First-principles data

When RuCo₆Mn₅ [Cmmm, no. 65] is calculated with r²SCAN+SOC, the magnetocrystalline anisotropy field μ₀H_A is 0.090 T, the hardness parameter κ is 0.15, the theoretical (BH)_max is 141 kJ/m³ and the magnetization due to electron spin is 2.06 T.